First-principles data

1T-HfS2, [0001] axis strained uniaxially by -1% / HSE06+BSE / binding energy of the lowest Q = 0 exciton: 0.264 eV / energy of the lowest optically active exciton: 2.480 eV
Li3TaO4 (lithium tantalum oxide) in C2/m / HSE06+BSE / binding energy of the lowest Q = 0 exciton: 1.065 eV / refractive index n at 589 nm with electron-hole interaction: 2.039
Hf3S3Se2Te in R3, sheet, 1 layer / HSE06+BSE / binding energy of the lowest Q = 0 exciton: 0.488 eV / energy of the lowest optically active exciton: 1.456 eV
Ga2BaB2O7 in R32 / HSE06+BSE / binding energy of the lowest Q = 0 exciton: 1.500 eV / energy of the lowest optically active exciton: 4.293 eV / refractive index n at 589 nm with electron-hole interaction: 1.635